Computed values

tetragonal CdSnP2(100)/chalcopyrite CuAlTe2(001) interface, coincidence cell 2 by r2SCAN+rVV10 with dielectric-dependent hybrid r2SCAN band edges (remark: not checked against measurements) => valence band offset (CdSnP2 relative to CuAlTe2) -0.62 eV, conduction band offset (CdSnP2 relative to CuAlTe2) -1.56 eV
rhombohedral RbPrSe2(10-11)/cubic CdS(110) interface by r2SCAN+rVV10 with HSE06 band edges (remark: 4f levels left out) => valence band offset (RbPrSe2 relative to CdS) 0.55 eV, conduction band offset (RbPrSe2 relative to CdS) 0.95 eV